Crystal; Space group; System; lab value; Theory; Remark; Result
tetragonal HoCuSb2; P4/nmm; -; -; r2SCAN+rVV10; 4f moments left out; net magnetization 0.0 Bohr magnetons per atom
rock-salt NbC; Fm-3m; -; -; PBEsol; -; net magnetization 0.0 Bohr magnetons per atom
antiperovskite FeCo3N; -; double counting: fixed, kelvin: 600; -; PBEsol+DMFT at 600 K with a fixed double counting; -; relative DMFT spectral weight of the magnetic ions at the poorer gap edge (taken as 0 for no gap or a gap set by a wide band) 0.0 %
trigonal TiAl (titanium aluminide); P-3m1; -; TiAl (P4/mmm): formation enthalpy = -74.5 kJ/mol; PET-OMAD-S (machine-learned potential); -; ΔHf -0.2 eV/atom